compound & symmetry & system & functional & result & lab value \\
\hline
cubic HfO2 & Fm-3m & - & hybrid DFT (HSE06) & theoretical lowest direct bandgap 5.413 eV & HfO2 (phase not stated): smallest direct gap = 5.9 eV \\
stannite-type CuMn2InSe4 & I-42m & -2.25% biaxial strain in the (001) plane, other dimensions held & hybrid DFT (HSE06) & theoretical lowest direct bandgap 2.017 eV; maximum site-projected spin moment 4.462 μB; energy relative to the unstrained structure 9.269 meV per atom; mean in-plane stress (negative in compression) -2.753 GPa & - \\
CdBe3S3Se & Pmm2 & - & DFT (PBEsol) & theoretical lowest direct bandgap 2.543 eV & - \\
ordered Sr0.5Ca0.5Mg2O3 & #12 & +1.5% biaxial strain in the (001) plane & hybrid DFT (HSE06) & theoretical lowest direct bandgap 4.845 eV; energy relative to the unstrained structure 4.405 meV per atom; mean in-plane stress (negative in compression) 4.092 GPa & - \\
ScGaAl2N4 & Pm & at 8 GPa & hybrid DFT (HSE06) & theoretical lowest direct bandgap 4.600 eV & - \\
beryllium mercury sulfide Be3HgS4 & #215 & - & hybrid DFT (HSE06) & theoretical lowest direct bandgap 3.429 eV; directionally averaged hole effective mass (harmonic mean) 0.515 mₑ; modulus of rigidity (Hill average) 43.03 GPa; E_VRH 110.8 GPa; elastic modulus C11 130.9 GPa; elastic modulus C12 64.67 GPa & - \\
Mg4Se2SnTe3 & #160 & +2% biaxial strain in the (0001) plane, other dimensions held & hybrid DFT (HSE06) & theoretical lowest direct bandgap 1.432 eV & - \\
calcium mercury oxide CaHgO2 & #194 & - & hybrid DFT (HSE06) & theoretical lowest direct bandgap 3.718 eV & - \\